DFT results

Zr4Pt2N (Fd-3m)
functional: r2SCAN+rVV10, harmonic
maximum phonon frequency (dispersion-corrected r2SCAN): 481 1/cm
phonon entropy at 298 K from r²SCAN with van der Waals corrections: 226.1 J/(mol K)
r2SCAN+vdW most imaginary phonon frequency (negative, or 0 if there are no imaginary modes): 0 1/cm
one-dimensional root-mean-square displacement of platinum at 0 K from dispersion-corrected r2SCAN: 0.03242 Å
mean force constant of Pt (r2SCAN): 127 N/m
RMS displacement of Pt along one axis at 298 K (r2SCAN): 0.085 Å

tetragonal BiGa2Se4 (P4/nnc)
functional: r2SCAN+rVV10, harmonic
maximum phonon frequency (dispersion-corrected r2SCAN): 296 1/cm
entropy of lattice vibrations at 298 K at the r2SCAN level: 272.3 J/(mol K)
frequency of the leading phonon instability in r²SCAN (negative, 0 if no mode is unstable): 0 1/cm

SrPt2 (Fd-3m)
functional: r2SCAN+rVV10, harmonic
maximum phonon frequency (dispersion-corrected r2SCAN): 197 1/cm
phonon entropy at 298 K from r²SCAN with van der Waals corrections: 125.1 J/(mol K)
r2SCAN+vdW most imaginary phonon frequency (negative, or 0 if there are no imaginary modes): 0 1/cm
one-dimensional root-mean-square displacement of platinum at 0 K from dispersion-corrected r2SCAN: 0.0309 Å
mean force constant of Pt (r2SCAN): 151 N/m
RMS displacement of Pt along one axis at 298 K (r2SCAN): 0.078 Å